Simulation summary

Crystal & Symmetry & experiment & Method & Result \\
\hline
epsilon-Ag$_{3}$Sn & - & linear thermal expansion coefficient 21 10⁻⁶/K (298 to 333 K) & r2SCAN meta-GGA & mean linear expansion coefficient α at 100 K 21.0 ×10⁻⁶ K⁻¹; mean linear expansion coefficient α at 200 K 24.0 ×10⁻⁶ K⁻¹; mean linear expansion coefficient α at 300 K 24.0 ×10⁻⁶ K⁻¹; mean linear expansion coefficient α at 400 K 24.0 ×10⁻⁶ K⁻¹; mean linear expansion coefficient α at 500 K 24.0 ×10⁻⁶ K⁻¹ \\
Co2AlSi2 & P-3m1 & - & r2SCAN meta-GGA & mean linear expansion coefficient α at 100 K 3.7 ×10⁻⁶ K⁻¹; mean linear expansion coefficient α at 200 K 7.8 ×10⁻⁶ K⁻¹; mean linear expansion coefficient α at 300 K 9.3 ×10⁻⁶ K⁻¹; mean linear expansion coefficient α at 400 K 10.0 ×10⁻⁶ K⁻¹; mean linear expansion coefficient α at 500 K 10.3 ×10⁻⁶ K⁻¹; mean linear expansion coefficient α at 700 K 10.7 ×10⁻⁶ K⁻¹ \\
O$_{16}$Sr$_{2}$Zr$_{7}$ & #148 & - & r2SCAN meta-GGA & mean linear expansion coefficient α at 1000 K 9.1 ×10⁻⁶ K⁻¹; mean linear expansion coefficient α at 1300 K 9.2 ×10⁻⁶ K⁻¹ \\